DFT results

Formula	Method	Direction-averaged CLTE at 300 K [ppm/°C]	Thermodynamic Grüneisen parameter γth at 300 K	Isobaric heat capacity Cp at T = 300 K [J/(mol K)]	Entropy at 298.15 K [J/(mol K)]
fluorite-type AuIn₂	DFT-PBEsol	18.23	2.141	76.71	140.01